Computed values

r²SCAN predicts that KNa3HgO3 (#129) has a heat of formation of -1.2 eV per atom.